First-principles data

compound  space group  theory  average QTAIM atomic volume of Sc [Å³]  average QTAIM atomic volume of Ga [Å³]  average QTAIM atomic volume of As [Å³]  average QTAIM atomic volume of Se [Å³]
monoclinic Sc4GaAsSe2  P2/m  r²SCAN  11.6  29.7  30.1  29.7